DFT results

According to r2SCAN meta-GGA, BaGa₂O₄ (barium gallium oxide) in P2₁/c has a unit cell volume (56 atoms) of 878.6 Å³ and a volume per atom of 15.69 Å³.

At the r2SCAN meta-GGA level, intermetallic HfTi₃Ta₄Cr₄ in P2/m shows a unit cell volume (12 atoms) of 188.2 Å³.

At the r2SCAN meta-GGA level, LiFe5O8 in P1 shows a unit-cell volume of 184.9 Å³ and a number of atoms in the cell of 14.

At the r2SCAN+U+rVV10 level, Cs₃V₂Br₉ (cesium vanadium bromide) in P6₃/mmc shows a cell volume V (28 atoms) of 912.5 Å³.

According to HSE06+D3, B2 TiCo in Pm-3m has a cell volume of 26.00 Å³ and a number of formula units Z of 1.

According to r2SCAN0, BiMg₈Sc₁₅O₃₂ (bismuth magnesium scandium oxide) in R3̄m has a unit cell volume (hexagonal axes) of 2018 Å³, a number of formula units Z of 3 and a volume per atom of 12.01 Å³.

At the DFT (PBE) level, Zr₃CN in R3̄ shows a cell volume (hexagonal axes) of 452.1 Å³ and a number of formula units Z of 6.

At the r2SCAN meta-GGA level, ZrPtSi₃ (zirconium platinum silicide) in P2/m shows a volume of the unit cell (10 atoms) of 166.6 Å³ and a volume per atom of 16.66 Å³.

According to optB88-vdW, PdIrGe (palladium iridium germanide) in P6₃mc has a unit cell volume of 95.04 Å³ and a number of atoms in the cell of 6.

At the MACE-MPA-0 (machine-learned potential) level, GdTiO₃ (gadolinium titanium oxide) in Pnma shows a unit-cell volume of 237.9 Å³ and a number of formula units Z of 4.

According to r2SCAN+rVV10, NaZnSb (sodium zinc antimonide) in P6₃mc has a conventional cell volume of 132.9 Å³, a number of atoms in the cell of 6 and a volume per atom of 22.15 Å³.

At the r2SCAN meta-GGA level, AgGeP in R3m shows a unit cell volume (hexagonal axes) of 199.2 Å³ and a number of formula units Z of 3.

According to r2SCAN meta-GGA, Sr3MgZn7 in Cmcm has a cell volume of 1094 Å³, a number of atoms in the cell of 44 and a volume per atom of 24.86 Å³.

At the HSEsol level, ZnGaBS₄ in I4̄ shows a volume of the unit cell (14 atoms) of 245.6 Å³ and a volume per atom of 17.54 Å³.

According to r2SCAN+U, PdTa₁₂Mo₁₁O₄₈ (palladium tantalum molybdenum oxide) in Fmmm has a unit-cell volume of 3453 Å³ and a number of atoms in the cell of 288.

According to DFT (PBEsol), CoPd3 in P4/mmm has a cell volume of 54.62 Å³ and a number of atoms in the cell of 4.

According to r2SCAN+rVV10, cotunnite (PbCl₂) in Pnma has a cell volume of 309.5 Å³ and a number of formula units Z of 4.

According to DFT (PBE), K₂NaOsO₆ (potassium sodium osmium oxide) in Fm3̄m has a volume of the conventional unit cell (Z = 4) of 605.2 Å³.

According to PBE0, intermetallic CaZn₂ in Imma has a cell volume V of 259.1 Å³ and a number of atoms in the cell of 12.

According to mBEEF, La₄Au₃Ge (lanthanum gold germanide) in Pmm2 has a unit cell volume (Z = 1) of 217.2 Å³.

According to WC, Ni3Au in Pm-3m has a cell volume (4 atoms) of 48.48 Å³.

According to r2SCAN0, MgO (magnesium oxide) in I4̄3m has a unit cell volume (Z = 8) of 147.0 Å³ and a volume per atom of 9.190 Å³.

According to vdW-DF2, WCl6 in R-3 has a unit cell volume (hexagonal axes, Z = 3) of 578.8 Å³.

According to DFT (PBEsol), BaSrO₄ (barium strontium oxide) in Cmmm has a unit-cell volume of 179.6 Å³ and a number of formula units Z of 2.

At the r2SCAN meta-GGA level, AsGaS₂Te in Imm2 shows a cell volume (Z = 4) of 553.5 Å³.

According to MACE-MPA-0 (machine-learned potential), alpha-quartz SiO₂ has a cell volume V of 120.4 Å³, a number of formula units Z of 3 and a volume per atom of 13.37 Å³.

At the HSE06 hybrid DFT level, intermetallic Ti₆NiAl in Pm3̄ shows a unit cell volume (8 atoms) of 125.4 Å³ and a volume per atom of 15.67 Å³.

At the rMS-RPBEl level, intermetallic Sr₆Ag₃Al₂Sn in C2 (remark: doubtful: it relaxed to a cell whose proportions differ from the given one's by over 8%) shows a unit-cell volume (24 atoms) of 829.3 Å³ and a volume per atom of 34.55 Å³.

According to r2SCAN meta-GGA, RhFeBi₂O₈ (rhodium iron bismuth oxide) in Cmmm has a unit cell volume (Z = 2) of 293.3 Å³.

According to MEAM (force field), Pd5Cu2 in C2/m has a volume of the unit cell of 191.1 Å³ and a number of formula units Z of 2.

According to PET-OMAD-S (machine-learned potential), LiPF₆ in R3̄ has a unit cell volume (hexagonal axes, Z = 3) of 272.3 Å³.

According to r2SCAN meta-GGA, Sn4SSe2Te in P4/mmm has a volume of the conventional unit cell of 223.9 Å³ and a number of formula units Z of 1.